Computed values

At the r2SCAN+U level, Ni3 O8 Sr2 (space group C2/m) shows a net moment per formula unit of 0.00 μB.
According to r2SCAN+rVV10, B1 F4 Li1 (space group Cmcm) has a magnetic moment of 0.00 μB per formula unit.
According to DFT-r2SCAN, Li5 S10 Ta3 (space group C2/m) has a total moment μ_tot of 0.00 μB per formula unit.
At the r2SCAN0 level, MnAl7Nb7WO32 (space group Pm) (remark: the magnetic order is undecided) shows a net magnetic moment of 5.00 μB/formula unit.
At the DFT-r2SCAN level, Ag1 Au1 Cu1 Na1 S2 (space group P21/c) shows a total magnetic moment per formula unit of 0.00 μB.
At the DFT-r2SCAN level, Cd1 F6 Pd2 (space group P-1) shows a magnetic moment of 0.00 μB per formula unit.
According to DFT-PBE, Au2 Lu1 (space group I4/mmm) has a total spin moment of 0.00 μB per formula unit.
At the DFT-r2SCAN level, Fe1 Sb1 Te1 (space group P21/c) shows a total spin moment of 0.00 μB/formula unit.